Calculated properties

## Al$_4$N$_3$P (P3m1, trigonal), (11$\bar{2}$0) face, 8.2 Å film
r2SCAN results
average distance from each atom to its closest neighbor: 1.901 Å
extent of the slab's atomic coordinates along the surface normal: 8.088 Å
separation of the closest pair of atoms: 1.767 Å

## Cd$_6$Ga$_2$N (Fm$\bar{3}$m, cubic), on the lattice of Mg6Ga2N
r2SCAN results
average distance from each atom to its closest neighbor: 2.426 Å
average distance from the Cd site to its first coordination shell: 2.254 Å

## AuC$_2$Rb (P4/mmm, tetragonal), (110) face, 9.5 Å film
HSE06 results
average distance from each atom to its closest neighbor: 1.923 Å
extent of the slab's atomic coordinates along the surface normal: 6.418 Å
separation of the closest pair of atoms: 1.235 Å

## MoSe$_8$Sn$_3$, two-dimensional crystal
PBEsol results
remark: not the ground state
average distance from each atom to its closest neighbor: 2.618 Å
separation of the outermost nuclei along the surface normal: 3.340 Å
lattice constant a: 3.652 Å
unit cell dimension b: 13.37 Å
mean bond length between the Mo site and its 6 nearest neighbours: 2.552 Å

## GeSiC (P3m1), -3% uniaxial strain along [0001], other dimensions held
r2SCAN results
average distance from each atom to its closest neighbor: 1.942 Å
d$_{min}$(Ge–first shell): 1.944 Å
maximum distance from Ge to its first-shell neighbors: 2.030 Å

## RbK2NaBr4 (P2/m), on the lattice of RbK2NaI4
r2SCAN results
average distance from each atom to its closest neighbor: 3.449 Å
mean bond length between the Br site and its 6 nearest neighbours: 3.521 Å

## AuF2 (Cmce), sheet, 2 layers
r²SCAN+D3(BJ) results
average distance from each atom to its closest neighbor: 2.076 Å
separation of the outermost nuclei along the surface normal: 4.255 Å
mean interlayer distance: 2.968 Å

## Pt$_6$SiY$_2$ (R$\bar{3}$m, rhombohedral), (0001) face, 17.3 Å film
r2SCAN results
average distance from each atom to its closest neighbor: 2.509 Å
extent of the slab's atomic coordinates along the surface normal: 14.97 Å
separation of the closest pair of atoms: 2.384 Å

## NbS3-I (P-1), +1.5% shear strain between [100] and [010]
HSE06+D3 results
average distance from each atom to its closest neighbor: 2.229 Å
d$_{min}$(Nb–first shell): 2.432 Å
maximum distance from Nb to its first-shell neighbors: 2.650 Å

## Cu$_2$La$_4$O (I4/mmm, tetragonal), (100) face, 12.3 Å film
r2SCAN results
average distance from each atom to its closest neighbor: 2.630 Å
extent of the slab's atomic coordinates along the surface normal: 10.55 Å
separation of the closest pair of atoms: 2.426 Å

## P$_4$V (C2/c, monoclinic), +1.5% biaxial strain in the (100) plane, other dimensions held
r2SCAN results
average distance from each atom to its closest neighbor: 2.244 Å
d$_{min}$(V–first shell): 2.359 Å
maximum distance from V to its first-shell neighbors: 2.448 Å

## Cd$_3$Cl$_4$HgTl$_4$ (I$\bar{4}$2m, tetragonal), +2.4% biaxial strain in the (001) plane, other dimensions held
r2SCAN results
average distance from each atom to its closest neighbor: 3.056 Å
d$_{min}$(Hg–first shell): 3.157 Å
maximum distance from Hg to its first-shell neighbors: 3.157 Å